DFT results

Calculations on a neutral vacant Si site (VSi) in Fe2AlSi [P4/mmm, tetragonal] (Si-rich) with r2SCAN meta-GGA yield a change of net moment of 5 μB.

Calculations on Ba2CuAu [P63/mmc, hexagonal] (+1.5% uniaxial strain along [1-100], other dimensions held) with DFT (PBEsol) yield a lowest optical phonon at the zone centre (negative if imaginary) of 11.68 cm⁻¹.

With r2SCAN meta-GGA, we obtain for AlSiCN [P3m1] a density of 3.24 g/cm³, an energy above competing phases of 33 meV/atom and a cohesive energy of 6.10 eV/atom.

Calculations on CrV2S6 [P2/c, monoclinic] (at 600 K) with r2SCAN+rVV10 yield a lattice thermal conductivity of 2.7 W/(m K), an isotopically pure lattice thermal conductivity of 2.7 W/(m K), a lattice thermal conductivity in 100 nm grains of 2.0 W/(m K), a lattice thermal diffusivity of 1.2 mm²/s, an isochoric heat capacity of 2.20 MJ/(m³ K) and a heat capacity weighted anharmonic linewidth percent of frequency of 6.5.

With r2SCAN meta-GGA, we obtain for Sc5VRu6 [Cmmm, orthorhombic] a net moment of 0.00 μB/atom.

With r2SCAN+rVV10, we obtain for SrMgBiI [R-3m, rhombohedral] a volume of 36.8 Å³/atom.

Calculations on Cu2AlGaTe4 [I-4, tetragonal] with r2SCAN+D3(BJ) yield a hole mass (harmonic mean over directions) of 0.254 m_e, a highest zone-centre vibration of the computed cell of 310.8 cm⁻¹ and an energy of mixing from CuAlTe2 and CuGaTe2 in the I-42d structure of 0.802 meV/atom.

Calculations on a sheet of Hf3SSe2Te3 [R3] (1 layer) with r2SCAN+D3(BJ) yield a cleavage energy of 0.33 J/m2.

Calculations on Ti3NiAl2N [Fd-3m, cubic] with r2SCAN, for the best-conducting or the mean polarisation (remark: above a zero of ε1 at 1.22 eV that is too damped to count) yield an energy of the lowest plasmon for the best-conducting or the mean polarisation of 17.87 eV.

Calculations on Y5Pt2In [I4/mcm, tetragonal] with r2SCAN meta-GGA yield a hydrostatic bulk modulus of 65.0 GPa.

With r2SCAN+rVV10, we obtain for MgTe [R-3m, rhombohedral] (at 300 K) a median free path (heat carriers) of 69 nm, a median speed (heat carriers) of 1.7 km/s and a median lifetime (heat carriers) of 31 ps.

Calculations on LaAgSeS [P3m1, trigonal] with DFT (PBEsol) yield an energy of formation of -1.31 eV/atom.

With r2SCAN meta-GGA, we obtain for NiPd2Sb2 [Ibam] a shear modulus of 39.4 GPa, a Young's modulus of 106 GPa, a Poisson ratio of 0.35, a density of 9.59 g/cm³, a hydrostatic bulk modulus of 115 GPa and a universal anisotropy index of 0.71.

With r2SCAN meta-GGA, we obtain for La2RhZn3Ge4 [P-4m2] an energy of formation of -0.60 eV/atom.

With r2SCAN meta-GGA, we obtain for BaNiSn3 [I4mm, tetragonal] a states at the Fermi level per eV per atom of its element (Ba 5d) of 0.22, a states at the Fermi level per eV per atom of its element (Ni 3d) of 0.43, a states at the Fermi level per eV per atom of its element (Sn 5s) of 0.056 and a states at the Fermi level per eV per atom of its element (Sn 5p) of 0.33.

Calculations on vanadium incorporated on the Sc sublattice in ScGa3N4 [Cm, monoclinic] with r2SCAN with HSE06 band edges (remark: further charges may be stable) yield a unpaired electrons (charge +2) of 0.00, a unpaired electrons (charge +1) of 1 and a unpaired electrons (charge 0) of 2.

Calculations on SrCaCd4O6 [C2, monoclinic] with HSE06 hybrid DFT yield a volume of 13.7 Å³/atom.

Calculations on Fe2Co2Al [R-3m, rhombohedral] with r2SCAN meta-GGA yield a shear modulus of 106 GPa and a Young's modulus of 265 GPa.

Calculations on ErFe2Ge2 [I4/mmm, tetragonal] with r2SCAN meta-GGA yield a reflectance (450 nm) of 41 %, a reflectance (550 nm) of 47 %, a reflectance (633 nm) of 52 % and a reflectance (650 nm) of 53 %.

Calculations on R-3m Th3N4(01-15) on Pnma Bi2S3(100) with r2SCAN+rVV10 yield a work of separation of 0.95 J/m², a shortest distance across of 2.16 Å and an interface dipole of -0.88 eV.

Calculations on a (100)-oriented Cu2SnTe3 surface [Imm2, orthorhombic] (4.3 Å film) with HSE06 hybrid DFT (remark: doubtful: it includes the strain energy of another functional's geometry) yield a surface energy of 0.25 J/m2.

With r2SCAN with HSE06 band edges, we obtain for N on O's site in CaGeO3 perovskite [Pnma] (site 8d at 0.21 0.54 0.71) a unpaired electrons (charge +1) of 2, a unpaired electrons (charge 0) of 1 and a unpaired electrons (charge -1) of 0.00.

Calculations on LiEu2Pd4Si3 [P-4m2, tetragonal] with r2SCAN meta-GGA yield a volume of 18.0 Å³/atom.

With r2SCAN+rVV10, we obtain for Fr2LiTaS4 [Fddd, orthorhombic] a field gradient Vzz (Ta) of -8.54 ×10²¹ V/m², a field gradient's asymmetry (Ta) of 0.63, a quadrupole coupling size (Ta) of 655 MHz, a highest NQR line (Ta) of 134 MHz, a field gradient Vzz (S) of -0.87 ×10²¹ V/m² and a field gradient's asymmetry (S) of 0.63.

With r2SCAN+U, we obtain for KNa2LiFe2Ti2Si8O24 [Cc, monoclinic] an energy above hull of 0.0 meV/atom and a density of 3.25 g/cm³.

Calculations on Pt2Ag5Au5 [Pmmm] (1 + 1 superlattice) with DFT (PBEsol) yield an energy of formation of -0.03 eV/atom.

Calculations on Al incorporated on the C sublattice (AlC) in Mg2C3 [C2/m, monoclinic] (site 2a at 0 0 0, in the growth that favours it most) with r2SCAN with HSE06 band edges yield a formation energy with Fermi level at valence band top (charge -1) of 4.88 eV.

With r2SCAN meta-GGA, we obtain for MnFe6Ga [P-6m2] a wavelength (dip in reflectance) of 700 nm and a reflectance (dip in reflectance) of 56 %.

Calculations on La5Sn2O12 [C2/m, monoclinic] with r2SCAN meta-GGA yield an elastic constant (C46) of 1.1 GPa.

With HSE06 hybrid DFT, we obtain for Sc incorporated on the Zr sublattice (ScZr) in YZrZn [Cmcm, orthorhombic] (1 in 12) a density of states within about 0.4 eV of the Fermi level of 0.655 states/eV per atom.

Calculations on H at an interstitial site (H_i) in ZnWO3F2 [Cmcm, orthorhombic] (in the growth that favours it most) with r2SCAN with HSE06 band edges yield a formation energy with Fermi level in mid gap of -0.34 eV.

Calculations on Sc5Si2Bi2 [Cmce, orthorhombic] with r2SCAN meta-GGA yield a volume of 22.3 Å³/atom.